1. Cu₂P₇ (space group C2/m), missing phosphorus atom, Wyckoff 8j, x = 0.02, y = 0.25, z = 0.58: r²SCAN with HSE06 band edges (remark: further charges may be stable) acceptor ionization energy (0/−1) 1.14 eV, (0/−1) level's depth below the conduction band minimum 0.15 eV
2. alpha-aluminum(III) oxide, copper interstitial: DFT (r2SCAN) (+3/+2) level relative to the valence band maximum 0.44 eV, (+2/+1) level relative to the valence band maximum 2.05 eV
3. a-Si–N (42.9 at.% Si and 57.1 at.% N), strontium replacing silicon, averaged over sites: DFT (r2SCAN) (remark: the same calculation in HSE06 failed its lab check in oxides; a learned potential made the glass) acceptor ionization energy (0/−1) 0.80 eV, (−1/−2) level relative to the valence band maximum 1.05 eV, (0/−2) level relative to the valence band maximum 0.93 eV
4. GeTa2O6 (space group Cc), interstitial H: DD-RSH-CAM (+1/−1) level relative to the valence band maximum 3.09 eV, (+1/−1) level's depth below the conduction band minimum 0.75 eV
5. YMo₂SbO₉ (space group C2/c), antimony antisite on the yttrium site, Wyck. 4e, frac. coords [0, 0.67, 0.25]: hybrid DFT (HSE06) acceptor ionization energy (0/−1) 3.76 eV, (0/−1) level's depth below the conduction band minimum 0.46 eV
6. Ca₃Cu₂Zn₂As₄ (space group P-3m1), lithium replacing calcium, 2c site (0, 0, 0.27): r²SCAN with HSE06 band edges acceptor ionization energy (0/−1) 0.01 eV, (0/−1) level's depth below the conduction band minimum 0.66 eV
7. columbite-type magnesium metaniobate, missing magnesium atom: hybrid DFT (HSE06) (remark: further charges may be stable) (+3/+2) level relative to the valence band maximum 0.96 eV, (+3/+2) level's depth below the conduction band minimum 4.35 eV, (+2/+1) level relative to the valence band maximum 1.17 eV, (+2/+1) level's depth below the conduction band minimum 4.13 eV
8. BiInSe₃ (space group Cmc2₁), missing selenium atom, Wyckoff position 4a (0, 0.08, 0.34): hybrid DFT (HSE06) (remark: further charges may be stable) (+2/0) level relative to the valence band maximum 1.16 eV, (+2/0) level's depth below the conduction band minimum 0.33 eV
9. CuAu-ordered copper aluminium disulphide, aluminum antisite on the sulfur site: hybrid DFT (HSE06) (+1/0) level relative to the valence band maximum 1.03 eV, donor ionization energy (+1/0) 1.72 eV, acceptor ionization energy (0/−1) 1.58 eV, (0/−1) level's depth below the conduction band minimum 1.17 eV
10. alpha-cristobalite germanium(IV) oxide (space group P4₁2₁2), fluorine replacing oxygen: hybrid DFT (HSE06) (+1/−1) level relative to the valence band maximum 3.93 eV, (+1/−1) level's depth below the conduction band minimum 1.52 eV
11. ordered In₀.₂₅Al₀.₇₅Sb (space group P-43m), antimony antisite on the indium site: DD-RSH-CAM (remark: further charges may be stable) (+2/+1) level relative to the valence band maximum 0.65 eV, (+2/+1) level's depth below the conduction band minimum 0.89 eV, (+1/0) level relative to the valence band maximum 1.02 eV
12. beta-Ga2O3 (space group C2/m), C on O's site: hybrid DFT (HSE06) (remark: C_O(+5) may not be converged) (+5/+4) level relative to the valence band maximum 0.52 eV, (+5/+4) level's depth below the conduction band minimum 3.66 eV
13. Ba₂PtZrO₆ (space group Fm-3m), missing oxygen atom: hybrid DFT (HSE06) (remark: further charges may be stable) (+2/+1) level relative to the valence band maximum 0.30 eV, (+2/+1) level's depth below the conduction band minimum 3.01 eV, (+1/0) level relative to the valence band maximum 1.08 eV, donor ionization energy (+1/0) 2.23 eV
14. Li4SeO5 (space group C2/c), interstitial Li: r²SCAN with HSE06 band edges (remark: further charges may be stable) (+1/0) level relative to the valence band maximum 3.60 eV, donor ionization energy (+1/0) 1.21 eV
15. Si₂(CN₂)N₂ (space group Aea2), gallium replacing carbon: DD-RSH-CAM acceptor ionization energy (0/−1) 2.75 eV, (0/−1) level's depth below the conduction band minimum 4.72 eV
16. baddeleyite (zirconium(IV) oxide), strontium-lanthanum pair (Sr_Zr–La_Zr): PBE0 (remark: the host may rearrange around La_Zr–Sr_Zr(-1)) (−1/−3) level relative to the valence band maximum 2.11 eV